Simulation summary

O8PdS2 [C2/m] by r2SCAN + SOC (remark: The undoped crystal's own electrons and holes change the coefficient by 10 μV/K or more up to 10¹⁸ per cm³ at 900 K, and the second set's often at heavier doping and lower temperature too. Those values hang on the gap, and on giving electrons and holes the same relaxation time. r2SCAN usually makes a gap too narrow. HSE06 gives these bands a gap of 2.83 eV; The holes are so heavy that they may hop rather than move in bands, which the calculation assumes) => intrinsic S at T = 900 K (DOS scattering model) -127 μV/K
strontium erbium copper sulfide SrErCuS3 [Cmcm] by r2SCAN + SOC => intrinsic S at T = 900 K (DOS scattering model) -818 μV/K
chalcopyrite BeGeP2 by HSE06 + SOC => intrinsic S at T = 900 K (DOS scattering model) -125 μV/K
alpha-germanium monoselenide [Pnma] by HSE06 + SOC => intrinsic S at T = 900 K (DOS scattering model) -464 μV/K
zirconium(IV) sulfide (ZrS2) [R-3m] by HSE06 + SOC => intrinsic S at T = 900 K (DOS scattering model) -420 μV/K
β-tin(II) sulfide [Cmcm] by HSE06 + SOC => intrinsic S at T = 300 K (DOS scattering model) 414 μV/K, intrinsic S at T = 600 K (DOS scattering model) 134 μV/K, intrinsic S at T = 900 K (DOS scattering model) 31 μV/K
barium calcium magnesium phosphide BaCaMgP2 [Cmc21] by HSE06 + SOC => intrinsic S at T = 900 K (DOS scattering model) -482 μV/K
Ta3B2 [P4/mbm] by r2SCAN + SOC (remark: The undoped crystal's own electrons and holes change the coefficient by 10 μV/K or more up to 10²¹ per cm³ at 300 K, up to 10²¹ at 600 K and up to 10²¹ at 900 K, and the second set's often at heavier doping and lower temperature too. Those values hang on the overlap, and on giving electrons and holes the same relaxation time. r2SCAN can close a real gap) => intrinsic S at T = 300 K (DOS scattering model) -2 μV/K, intrinsic S at T = 600 K (DOS scattering model) -1 μV/K, intrinsic S at T = 900 K (DOS scattering model) -1 μV/K
rhodium tin sulfide RhSnS [P21/c] by r2SCAN + SOC (remark: The undoped crystal's own electrons and holes change the coefficient by 10 μV/K or more up to 10¹⁸ per cm³ at 300 K, up to 10¹⁹ at 600 K and up to 10²⁰ at 900 K, and the second set's often at heavier doping and lower temperature too. Those values hang on the gap, and on giving electrons and holes the same relaxation time. r2SCAN usually makes a gap too narrow. HSE06 gives these bands a gap of 0.53 eV) => intrinsic S at T = 300 K (DOS scattering model) 456 μV/K, intrinsic S at T = 600 K (DOS scattering model) 266 μV/K, intrinsic S at T = 900 K (DOS scattering model) 190 μV/K
As4GeSe7 [P-3m1] by HSE06 + SOC => intrinsic S at T = 600 K (DOS scattering model) -525 μV/K, intrinsic S at T = 900 K (DOS scattering model) -336 μV/K
indium sulfide In4S3 [Pnnm] by r2SCAN + SOC (remark: The undoped crystal's own electrons and holes change the coefficient by 10 μV/K or more up to 10¹⁸ per cm³ at 900 K, and the second set's often at heavier doping and lower temperature too. Those values hang on the gap, and on giving electrons and holes the same relaxation time. r2SCAN usually makes a gap too narrow. HSE06 gives these bands a gap of 1.03 eV) => intrinsic S at T = 600 K (DOS scattering model) -493 μV/K, intrinsic S at T = 900 K (DOS scattering model) -387 μV/K
CuIn5S4Se4 [P-42m] by HSE06 + SOC => intrinsic S at T = 900 K (DOS scattering model) -686 μV/K